Simulation summary

Calculations on Ce(AsO4)F [Pnma] with r²SCAN+SOC yield a Seebeck tensor component Saa at 900 K without doping of 906 μV K⁻¹, a Sb (undoped, 900 K) of 1015 μV K⁻¹ and an intrinsic c-axis thermopower at 900 K of 988 μV K⁻¹.
Calculations on Ti2InC [P63/mmc, no. 194] with HSE06+SOC yield a thermopower S (undoped, T = 600 K) of 12 μV K⁻¹ and a thermopower S (undoped, T = 900 K) of 16 μV K⁻¹.